Simulation summary

When Ra3Ti3O8 [P-1] is calculated with r²SCAN+U, the mean net atomic charge of Ra from Bader analysis is 1.55 e, the mean net atomic charge of Ti from Bader analysis is 2.07 e and the mean net atomic charge of O from Bader analysis is -1.36 e. We ran r2SCAN on TaCoRh2 [P4/mmm] and found that its mean net atomic charge of Ta from Bader analysis is 1.49 e, its mean net atomic charge of Co from Bader analysis is 0.03 e and its mean net atomic charge of Rh from Bader analysis is -0.76 e. When Li₁₀ZnP₄S₁₆ [P1, #1] is calculated with r2SCAN, the mean net atomic charge of Li from Bader analysis is 0.89 e, the mean net atomic charge of Zn from Bader analysis is 0.97 e, the mean net atomic charge of P from Bader analysis is 1.62 e and the mean net atomic charge of S from Bader analysis is -1.02 e. We ran r²SCAN+rVV10 on BaNiSb₂ [Fmm2, #42] and found that its mean net atomic charge of Ba from Bader analysis is 1.26 e, its mean net atomic charge of Ni from Bader analysis is -0.22 e and its mean net atomic charge of Sb from Bader analysis is -0.52 e. We ran r²SCAN+rVV10 on Rb₂Zn₅Sb₄ [Cmcm, #63] and found that its mean net atomic charge of Rb from Bader analysis is 0.76 e, its mean net atomic charge of Zn from Bader analysis is 0.33 e and its mean net atomic charge of Sb from Bader analysis is -0.79 e. We ran r2SCAN on Mg3TiAu4 [Pmmm] and found that its mean net atomic charge of Mg from Bader analysis is 1.61 e, its mean net atomic charge of Ti from Bader analysis is 1.43 e and its mean net atomic charge of Au from Bader analysis is -1.57 e. We ran r2SCAN on RbKTeF6 [P3] and found that its mean net atomic charge of Rb from Bader analysis is 0.92 e, its mean net atomic charge of K from Bader analysis is 0.91 e, its mean net atomic charge of Te from Bader analysis is 2.75 e and its mean net atomic charge of F from Bader analysis is -0.76 e. When FrAgF₃ [I4/mcm, #140] is calculated with r2SCAN, the mean net atomic charge of Fr from Bader analysis is 0.94 e, the mean net atomic charge of Ag from Bader analysis is 1.21 e and the mean net atomic charge of F from Bader analysis is -0.72 e. We ran r2SCAN on Sc₂Fe₂Si₂C [C2/m, #12] and found that its mean net atomic charge of Sc from Bader analysis is 1.63 e, its mean net atomic charge of Fe from Bader analysis is -0.38 e, its mean net atomic charge of Si from Bader analysis is -0.55 e and its mean net atomic charge of C from Bader analysis is -1.42 e. We ran r2SCAN on Y₂CuSn₂ [C2/m, #12] and found that its mean net atomic charge of Y from Bader analysis is 1.56 e, its mean net atomic charge of Cu from Bader analysis is -0.63 e and its mean net atomic charge of Sn from Bader analysis is -1.24 e. When W3NiP4 [Pm] is calculated with r2SCAN, the mean net atomic charge of W from Bader analysis is 0.95 e, the mean net atomic charge of Ni from Bader analysis is 0.26 e and the mean net atomic charge of P from Bader analysis is -0.78 e. We ran r2SCAN on Ca7In3N2 [Cmmm] and found that its mean net atomic charge of Ca from Bader analysis is 1.34 e, its mean net atomic charge of In from Bader analysis is -1.74 e and its mean net atomic charge of N from Bader analysis is -2.07 e.